Computed values

Na3VO3S (R3c)
functional: r2SCAN
highest polar longitudinal frequency: 914 cm-1

KYS2 (R-3m)
functional: r²SCAN and r²SCAN+rVV10
highest polar longitudinal frequency: 323 cm-1

Ca4BiAsO (I4mm)
functional: r2SCAN
highest polar longitudinal frequency: 405 cm-1

vanadium(V) oxide (C2/m)
functional: r2SCAN
highest polar longitudinal frequency: 1108 cm-1

Sr2FeO3Cl (P4/nmm)
functional: r²SCAN+U and HSE06
highest polar longitudinal frequency: 687 cm-1

lanthanum pentaborate (P2_1/c)
functional: r2SCAN
highest polar longitudinal frequency: 1488 cm-1

scandium oxysulfide (P-3m1)
functional: r2SCAN
highest polar longitudinal frequency: 627 cm-1

La3GaO6 (Cmc2_1)
functional: r2SCAN
highest polar longitudinal frequency: 644 cm-1